First-principles data

Crystal; Space group; Method; Remark; Result
lutetium monotelluride (LuTe); P-6m2; r²SCAN+rVV10; -; "density 9.23 g/cm³; energy above competing phases 6 meV/atom; cohesive energy 4.87 eV/atom; states at Fermi level 0.38 per eV per atom"
Ba2Hf6N9; P-31m; r2SCAN; -; "density 9.77 g/cm³; energy above competing phases -11 meV/atom; cohesive energy 6.77 eV/atom; states at Fermi level 0.11 per eV per atom"
a-Hf17.6Al13.2Si5.9O56.3N7; -; r²SCAN+rVV10; a learned potential made the glass; "density 6.484 g/cm³; Young's modulus 149.192 GPa; mean coordination of the cations 5.267; mean bond length 1.968 Å; formation energy -3.180 eV/atom"
ordered PtSe0.5S0.5; P-4m2; r²SCAN+rVV10; -; "density 10.48 g/cm³; energy above competing phases 39 meV/atom; cohesive energy 4.92 eV/atom"
LiTi5O4; P63/mmc; r²SCAN+rVV10; -; "density 4.78 g/cm³; energy above competing phases 35 meV/atom; cohesive energy 6.11 eV/atom; states at Fermi level 0.18 per eV per atom"
rhodium vanadate (RhVO4); Cmm2; r²SCAN+U; -; "density 5.90 g/cm³; energy above competing phases 27 meV/atom; states at Fermi level 0.09 per eV per atom"
Fe2Al9; P21/c; r2SCAN; -; "density 3.57 g/cm³; energy above competing phases 35 meV/atom; cohesive energy 3.92 eV/atom; states at Fermi level 0.31 per eV per atom"
CdTe2; Pa-3; r²SCAN+rVV10; -; "density 6.60 g/cm³; energy above competing phases 42 meV/atom; cohesive energy 2.40 eV/atom"